DFT results

Q: What does r²SCAN with HSE06 band edges give for a nitrogen-on-sulfur substitution (N_S) in stannite Cu2HgGeS4 (growth conditions giving the lowest defect formation energy)?
A: The ΔHf (EF = E_VBM + Eg/2) is 2.90 eV.